Calculated properties

| Compound | Symmetry | Method | Result |
|---|---|---|---|
| Ca2ZrS4 | Pbam | DFT-r2SCAN | electrons per atom (filled shells, Zr 4d) 2.5; electrons per atom (filled shells, S 3p) 5.1; band centre from the valence band top (filled shells, S 3p) -2.03 eV |
| Ga3PdCa2 | P63/mmc, No. 194 | DFT-r2SCAN | electrons per atom (filled shells, Pd 4d) 9.3; band centre from the Fermi level (filled shells, Pd 4d) -3.41 eV; electrons per atom (filled shells, Ga 4s) 1.2; band centre from the Fermi level (filled shells, Ga 4s) -6.36 eV; electrons per atom (filled shells, Ga 4p) 2.6; band centre from the Fermi level (filled shells, Ga 4p) -2.77 eV |
| AgRhBa5 | P21/m, No. 11 | DFT-r2SCAN | electrons per atom (filled shells, Ba 5p) 6.0; band centre from the Fermi level (filled shells, Ba 5p) -14.37 eV; electrons per atom (filled shells, Rh 4d) 9.1; band centre from the Fermi level (filled shells, Rh 4d) -1.83 eV; electrons per atom (filled shells, Ag 4d) 9.9; band centre from the Fermi level (filled shells, Ag 4d) -4.82 eV |
| ThYbGe2O7 | C2, No. 5 | DFT-r2SCAN | electrons per atom (filled shells, Yb 5d) 0.8; band centre from the Fermi level (filled shells, Yb 5d) -6.82 eV; electrons per atom (filled shells, Yb 4f) 13.8; electrons per atom (filled shells, Th 6d) 1.3; band centre from the Fermi level (filled shells, Th 6d) -7.34 eV |
| Pt12Cr3Ta | P4/mmm, No. 123 | DFT-r2SCAN | electrons per atom (filled shells, Ta 5d) 3.8; band centre from the Fermi level (filled shells, Ta 5d) -4.21 eV; electrons per atom (filled shells, Cr 3d) 4.9; band centre from the Fermi level (filled shells, Cr 3d) -2.03 eV; electrons per atom (filled shells, Pt 5d) 8.9; band centre from the Fermi level (filled shells, Pt 5d) -3.74 eV |
| Cr6PdS8 | R-3, No. 148 | DFT-r2SCAN | electrons per atom (filled shells, Pd 4d) 9.3; band centre from the valence band top (filled shells, Pd 4d) -1.34 eV; electrons per atom (filled shells, Cr 3d) 4.9; band centre from the valence band top (filled shells, Cr 3d) -2.88 eV; electrons per atom (filled shells, S 3p) 4.6; band centre from the valence band top (filled shells, S 3p) -4.16 eV |
| GaRuFe2 | P4/mmm, No. 123 | DFT-r2SCAN | electrons per atom (filled shells, Ga 4p) 2.5; band centre from the Fermi level (filled shells, Ga 4p) -3.94 eV |
| ScIn2F5 | C2/c | DFT-r2SCAN | electrons per atom (filled shells, Sc 3d) 1.0; band centre from the valence band top (filled shells, Sc 3d) -5.75 eV; electrons per atom (filled shells, In 5s) 1.7; band centre from the valence band top (filled shells, In 5s) -2.10 eV; electrons per atom (filled shells, In 5p) 0.6; band centre from the valence band top (filled shells, In 5p) -3.84 eV |
| AgCaGe2O6 | C2/c, No. 15 | DFT-r2SCAN | electrons per atom (filled shells, Ag 4d) 9.4; band centre from the valence band top (filled shells, Ag 4d) -2.74 eV; electrons per atom (filled shells, Ge 4s) 0.5; band centre from the valence band top (filled shells, Ge 4s) -7.50 eV; electrons per atom (filled shells, Ge 4p) 1.0; band centre from the valence band top (filled shells, Ge 4p) -4.32 eV |
| Ac2CN2Se2 | C2/m, No. 12 | DFT-r2SCAN | electrons per atom (filled shells, N 2p) 3.8; band centre from the valence band top (filled shells, N 2p) -3.62 eV; electrons per atom (filled shells, Se 4p) 4.5; band centre from the valence band top (filled shells, Se 4p) -1.00 eV |
| Ga4Au2YSr | Amm2, No. 38 | DFT-r2SCAN | electrons per atom (filled shells, Y 4d) 2.1; band centre from the Fermi level (filled shells, Y 4d) -2.71 eV; electrons per atom (filled shells, Au 5d) 9.5; band centre from the Fermi level (filled shells, Au 5d) -5.26 eV; electrons per atom (filled shells, Ga 4s) 1.2; band centre from the Fermi level (filled shells, Ga 4s) -6.62 eV |
| ammonium hexafluorotitanate | P-3m1, No. 164 | r²SCAN+rVV10 | electrons per atom (filled shells, N 2p) 4.2; band centre from the valence band top (filled shells, N 2p) -5.18 eV; electrons per atom (filled shells, H 1s) 0.4; band centre from the valence band top (filled shells, H 1s) -5.20 eV; electrons per atom (filled shells, Ti 3d) 1.7; band centre from the valence band top (filled shells, Ti 3d) -2.29 eV |
| La4Si2O7S3 | I41/amd | DFT-r2SCAN | electrons per atom (filled shells, O 2p) 5.0; band centre from the valence band top (filled shells, O 2p) -4.06 eV; electrons per atom (filled shells, S 3p) 4.7; band centre from the valence band top (filled shells, S 3p) -1.28 eV |
| In5Mg12Ba2 | R-3m, No. 166 | DFT-r2SCAN | electrons per atom (filled shells, Ba 5p) 6.0; band centre from the Fermi level (filled shells, Ba 5p) -13.91 eV; electrons per atom (filled shells, In 5s) 1.5; band centre from the Fermi level (filled shells, In 5s) -5.58 eV; electrons per atom (filled shells, In 5p) 3.1; band centre from the Fermi level (filled shells, In 5p) -2.77 eV |
| Cs4HBr2F | P2/m, No. 10 | r²SCAN+rVV10 | electrons per atom (filled shells, Cs 5p) 6.0; band centre from the valence band top (filled shells, Cs 5p) -7.94 eV; electrons per atom (filled shells, H 1s) 1.6; band centre from the valence band top (filled shells, H 1s) -0.11 eV; electrons per atom (filled shells, Br 4p) 5.8; band centre from the valence band top (filled shells, Br 4p) -1.89 eV |
| Ag3F4 | I4/mmm, No. 139 | DFT-r2SCAN | electrons per atom (filled shells, Ag 4d) 9.7; band centre from the Fermi level (filled shells, Ag 4d) -1.83 eV; electrons per atom (filled shells, F 2p) 5.7; band centre from the Fermi level (filled shells, F 2p) -3.89 eV |
| RbBiSn2Cl8 | P-1 | r²SCAN+rVV10 | electrons per atom (filled shells, Rb 4p) 6.0; band centre from the valence band top (filled shells, Rb 4p) -9.46 eV; electrons per atom (filled shells, Bi 6s) 2.0; band centre from the valence band top (filled shells, Bi 6s) -9.62 eV; electrons per atom (filled shells, Bi 6p) 1.8; electrons per atom (filled shells, Sn 5s) 1.9 |
| C11H10BF2IN2 | P-1, No. 2 | r²SCAN+rVV10 | electrons per atom (filled shells, C 2p) 2.8; band centre from the valence band top (filled shells, C 2p) -5.10 eV; electrons per atom (filled shells, H 1s) 0.7; band centre from the valence band top (filled shells, H 1s) -5.83 eV; electrons per atom (filled shells, B 2p) 1.1; band centre from the valence band top (filled shells, B 2p) -6.98 eV |
| Pa3Tl4SbO12 | Im-3m, No. 229 | DFT-r2SCAN | electrons per atom (filled shells, Pa 5f) 1.5; band centre from the valence band top (filled shells, Pa 5f) -2.55 eV; electrons per atom (filled shells, Sb 5s) 0.8; band centre from the valence band top (filled shells, Sb 5s) -7.98 eV; electrons per atom (filled shells, Sb 5p) 1.1; band centre from the valence band top (filled shells, Sb 5p) -4.68 eV |
| Zr2Ir5AlB2 | P4/mbm | DFT-r2SCAN | electrons per atom (filled shells, B 2p) 2.6; band centre from the Fermi level (filled shells, B 2p) -5.61 eV |
| PtGeSe | P213, No. 198 | DFT-r2SCAN | electrons per atom (filled shells, Se 4p) 4.4; band centre from the valence band top (filled shells, Se 4p) -3.72 eV |
| Ru2GdCe2 | C2/c, No. 15 | DFT-r2SCAN | electrons per atom (filled shells, Gd 4f) 7.0; band centre from the Fermi level (filled shells, Gd 4f) -5.53 eV; electrons per atom (filled shells, Ru 4d) 7.2; band centre from the Fermi level (filled shells, Ru 4d) -2.57 eV |
| C7H7CuINO2 | P21/c, No. 14 | r²SCAN+rVV10 | electrons per atom (filled shells, N 2p) 3.3; band centre from the valence band top (filled shells, N 2p) -5.95 eV; electrons per atom (filled shells, H 1s) 0.6; band centre from the valence band top (filled shells, H 1s) -6.94 eV; electrons per atom (filled shells, Cu 3d) 9.8; band centre from the valence band top (filled shells, Cu 3d) -1.34 eV |
| CrAlBi2O6 | R3, No. 146 | r²SCAN+U | electrons per atom (filled shells, Bi 6s) 1.8; band centre from the valence band top (filled shells, Bi 6s) -8.75 eV; electrons per atom (filled shells, Bi 6p) 1.3; band centre from the valence band top (filled shells, Bi 6p) -4.20 eV; electrons per atom (filled shells, Al 3p) 0.6; band centre from the valence band top (filled shells, Al 3p) -4.96 eV |
| Fe5WV6 | Immm, No. 71 | DFT-r2SCAN | electrons per atom (filled shells, V 3d) 3.9; band centre from the Fermi level (filled shells, V 3d) -2.25 eV; electrons per atom (filled shells, W 5d) 5.2; band centre from the Fermi level (filled shells, W 5d) -2.62 eV; electrons per atom (filled shells, Fe 3d) 6.7; band centre from the Fermi level (filled shells, Fe 3d) -3.02 eV |
| Am(SO4)2·4H2O | Fddd, No. 70 | r²SCAN+rVV10 | electrons per atom (filled shells, S 3p) 1.2; band centre from the valence band top (filled shells, S 3p) -6.13 eV; electrons per atom (filled shells, O 2p) 4.9; band centre from the valence band top (filled shells, O 2p) -3.21 eV |
| C14H12N2O | P-1, No. 2 | r²SCAN+rVV10 | electrons per atom (filled shells, C 2p) 2.8; band centre from the valence band top (filled shells, C 2p) -5.02 eV; electrons per atom (filled shells, H 1s) 0.7; band centre from the valence band top (filled shells, H 1s) -5.85 eV; electrons per atom (filled shells, O 2p) 4.3; band centre from the valence band top (filled shells, O 2p) -6.13 eV |
| Au4Bi3Sb | Pm-3m | r²SCAN+rVV10 | electrons per atom (filled shells, Sb 5s) 1.9; band centre from the Fermi level (filled shells, Sb 5s) -9.26 eV; electrons per atom (filled shells, Sb 5p) 3.4; band centre from the Fermi level (filled shells, Sb 5p) -3.30 eV |
| Pd2Sr3O6 | C2/c, No. 15 | DFT-r2SCAN | electrons per atom (filled shells, Pd 4d) 8.2; band centre from the valence band top (filled shells, Pd 4d) -2.97 eV; electrons per atom (filled shells, O 2p) 5.1; band centre from the valence band top (filled shells, O 2p) -2.64 eV |
| Zr2CeGeO8 | I-42m, No. 121 | DFT-r2SCAN | electrons per atom (filled shells, Ce 5d) 1.4; band centre from the valence band top (filled shells, Ce 5d) -3.16 eV; electrons per atom (filled shells, Ce 4f) 0.8; band centre from the valence band top (filled shells, Ce 4f) -1.61 eV; electrons per atom (filled shells, Zr 4d) 1.7; band centre from the valence band top (filled shells, Zr 4d) -3.01 eV |
| AlRuLa4 | C2/c, No. 15 | DFT-r2SCAN | electrons per atom (filled shells, La 5d) 2.2; band centre from the Fermi level (filled shells, La 5d) -1.50 eV; electrons per atom (filled shells, La 4f) 0.2; band centre from the Fermi level (filled shells, La 4f) -1.34 eV; electrons per atom (filled shells, Ru 4d) 7.3; band centre from the Fermi level (filled shells, Ru 4d) -2.21 eV |
| Ta2GaAu2Se4 | P3m1, No. 156 | r²SCAN+rVV10 | electrons per atom (filled shells, Au 5d) 9.6; band centre from the Fermi level (filled shells, Au 5d) -4.43 eV; electrons per atom (filled shells, Ga 4s) 1.3; band centre from the Fermi level (filled shells, Ga 4s) -6.73 eV; electrons per atom (filled shells, Ga 4p) 2.2; band centre from the Fermi level (filled shells, Ga 4p) -4.31 eV |